{"formula": "CaAl2Se4", "sg": "Cccm", "xc": "r2SCAN+rVV10", "unit-cell volume [Å³]": 697.5, "number of formula units Z": 4}